DFT results

KO7SbZn4 in P6_3mc, temperature: 300 / HSE06 / lattice thermal cond. κ_latt ∥ c (T = 300 K, HSE06, Boltzmann eq.) 5.40 W m⁻¹ K⁻¹